First-principles data

## YGaGe in P63/mmc
PBEsol results
conventional cell volume (6 atoms): 119.6 Å³